Computed values

With DFT (r2SCAN), we obtain for Zr2HfSiC4 (#156) (-1.5% isotropic strain within the (11-20) plane) a softest optical mode frequency at q = 0 (negative if unstable) of 48.76 cm^-1.